crystal, space group, method, result
Li₄InBr₅, P3m1, r²SCAN+rVV10, first-neighbor distance r(Li–Br) 2.49 Å; first-neighbor distance r(In–Br) 3.04 Å
MgRhAu, Cm, r²SCAN, first-neighbor distance r(Mg–Rh) 2.72 Å; first-neighbor distance r(Rh–Au) 2.74 Å; first-neighbor distance r(Mg–Au) 2.75 Å
Yb₅CuSn₃, P6₃/mcm, r²SCAN, first-neighbor distance r(Yb–Cu) 2.87 Å; first-neighbor distance r(Yb–Sn) 3.16 Å
KLiCdO₂, C2/m, r²SCAN, first-neighbor distance r(Li–O) 1.97 Å; first-neighbor distance r(Cd–O) 2.16 Å; first-neighbor distance r(K–O) 2.84 Å
Sm₅O₄(SeO₃)₂Cl₃, C2/m, r²SCAN, first-neighbor distance r(Se–O) 1.66 Å; first-neighbor distance r(Sm–O) 2.26 Å; first-neighbor distance r(Sm–Cl) 2.89 Å
C₁₀H₉N₃, P1̄, r²SCAN+rVV10, first-neighbor distance r(C–H) 1.08 Å; first-neighbor distance r(C–N) 1.16 Å; shortest C–C bond length 1.37 Å
Cu₂ZnSe₃, Cc, r²SCAN, first-neighbor distance r(Cu–Se) 2.36 Å; first-neighbor distance r(Zn–Se) 2.43 Å
Rb2KWF6, Fm-3m, r²SCAN+U, first-neighbor distance r(W–F) 2.07 Å; first-neighbor distance r(K–F) 2.48 Å; first-neighbor distance r(Rb–F) 3.22 Å
Gd₃YAu₄, Pmm2, r²SCAN, first-neighbor distance r(Gd–Au) 3.01 Å; shortest Au–Au bond length 3.02 Å; first-neighbor distance r(Y–Au) 3.03 Å
RhAg₂Ga₈, C2/m, r²SCAN, first-neighbor distance r(Rh–Ga) 2.47 Å; shortest Ga–Ga bond length 2.53 Å; first-neighbor distance r(Ag–Ga) 2.62 Å
Ag₃InBr₂Cl₆, C2/m, r²SCAN+rVV10, first-neighbor distance r(In–Cl) 2.45 Å; first-neighbor distance r(Ag–Cl) 2.53 Å; first-neighbor distance r(Ag–Br) 2.65 Å
KBS₄O₁₄, Cc, r²SCAN, first-neighbor distance r(S–O) 1.41 Å; first-neighbor distance r(B–O) 1.46 Å; first-neighbor distance r(K–O) 2.72 Å
Tl₂PbSnCl₆, P2₁/c, r²SCAN+rVV10, first-neighbor distance r(Sn–Cl) 2.81 Å; first-neighbor distance r(Pb–Cl) 2.86 Å; first-neighbor distance r(Tl–Cl) 3.10 Å
cubic double perovskite Ba₂ScOsO₆, -, r²SCAN, first-neighbor distance r(Os–O) 1.97 Å; first-neighbor distance r(Sc–O) 2.11 Å; first-neighbor distance r(Ba–O) 2.88 Å
FeGaRuO₆, P3̄1c, r²SCAN+U, first-neighbor distance r(Ru–O) 1.91 Å; first-neighbor distance r(Ga–O) 1.96 Å; first-neighbor distance r(Fe–O) 2.04 Å
ordered Ni₃Ga₀.₅Al₁.₅, P2₁/m, r²SCAN, first-neighbor distance r(Ni–Ga) 2.38 Å; first-neighbor distance r(Ni–Al) 2.41 Å; shortest Ni–Ni bond length 2.44 Å
Ba₈InSn₂, C2/m, r²SCAN, first-neighbor distance r(Ba–Sn) 3.48 Å; first-neighbor distance r(Ba–In) 3.60 Å
In₂O₃, P6₃/mmc, r²SCAN, first-neighbor distance r(In–O) 2.03 Å
MoPt₂, Immm, r²SCAN, shortest Pt–Pt bond length 2.71 Å; shortest Mo–Mo bond length 2.76 Å
RbAgCu2Cl4, I222, r²SCAN+rVV10, first-neighbor distance r(Cu–Cl) 2.13 Å; first-neighbor distance r(Ag–Cl) 2.61 Å; first-neighbor distance r(Rb–Cl) 3.28 Å
Pm(SeO₃)F, P2₁/m, r²SCAN, first-neighbor distance r(Se–O) 1.67 Å; first-neighbor distance r(Pm–F) 2.27 Å
Y₆Rh₂Sn, Immm, r²SCAN, shortest Rh–Rh bond length 2.66 Å; first-neighbor distance r(Y–Rh) 2.73 Å; first-neighbor distance r(Y–Sn) 3.13 Å
Y₃SeO₇, C222₁, r²SCAN, first-neighbor distance r(Se–O) 1.80 Å; first-neighbor distance r(Y–O) 2.20 Å
BaAg2CuV2O8, P-1, r²SCAN, first-neighbor distance r(V–O) 1.68 Å; first-neighbor distance r(Cu–O) 1.92 Å; first-neighbor distance r(Ag–O) 2.31 Å; first-neighbor distance r(Ba–O) 2.69 Å
Sc₂MgPd₄Ga, P4/mmm, r²SCAN, first-neighbor distance r(Pd–Ga) 2.75 Å; first-neighbor distance r(Sc–Pd) 2.75 Å; first-neighbor distance r(Mg–Pd) 2.79 Å
Gd2S3-type Y2O3, Pnma, r²SCAN, first-neighbor distance r(Y–O) 2.23 Å
SrHPO₃·H₂O, P2₁/c, r²SCAN+rVV10, first-neighbor distance r(H–O) 0.98 Å; first-neighbor distance r(H–P) 1.41 Å; first-neighbor distance r(P–O) 1.52 Å; first-neighbor distance r(Sr–O) 2.48 Å
CaFe₂PN, Cmcm, r²SCAN, first-neighbor distance r(Fe–N) 1.83 Å; first-neighbor distance r(Fe–P) 2.35 Å; first-neighbor distance r(Ca–N) 2.51 Å
Cu₂MnSnTeSe₃, Cm, r²SCAN+rVV10, first-neighbor distance r(Cu–Se) 2.40 Å; first-neighbor distance r(Mn–Se) 2.53 Å; first-neighbor distance r(Cu–Te) 2.55 Å; first-neighbor distance r(Sn–Se) 2.58 Å
Cs₂MnSnBr₆, Fm3̄m, r²SCAN+U+rVV10, first-neighbor distance r(Mn–Br) 2.67 Å; first-neighbor distance r(Sn–Br) 2.90 Å; first-neighbor distance r(Cs–Br) 3.94 Å
Cs₄Sm₃TmSe₈, R3̄m, r²SCAN+rVV10, first-neighbor distance r(Tm–Se) 2.87 Å; first-neighbor distance r(Sm–Se) 2.93 Å; first-neighbor distance r(Cs–Se) 3.56 Å
Ni₃B, Cmcm, r²SCAN, first-neighbor distance r(Ni–B) 2.01 Å